anatase TiO2 (I41/amd), at 3 GPa by GFN1-xTB (tight binding) → lowest zone-center optical phonon frequency (negative if imaginary) -42.78 1/cm
Pd3Cu3Sn2 (P-6m2) by PBEsol → lowest zone-center optical phonon frequency (negative if imaginary) 61.23 1/cm, 300 K lattice-scattering resistivity in the basal plane 18.76 micro-ohm cm, 300 K lattice-scattering resistivity along c 9.841 micro-ohm cm, λ 0.344, electron MFP at 300 K 8.412 nm
W2NbC3 (P-6m2) by PBEsol → lowest zone-center optical phonon frequency (negative if imaginary) 134.4 1/cm, 300 K lattice-scattering resistivity in the basal plane 17.54 micro-ohm cm, 300 K lattice-scattering resistivity along c 59.44 micro-ohm cm, λ 0.359, electron MFP at 300 K 6.812 nm
TaVC2 (P-3m1) by MACE-MPA-0 (machine-learned potential) → lowest zone-center optical phonon frequency (negative if imaginary) 116.2 1/cm